crystal & symmetry & functional & largest local spin magnetic moment μ_spin [μ_B] \\
\hline
BaCoF₆ & R3̄m & HSE06 & 3.614 \\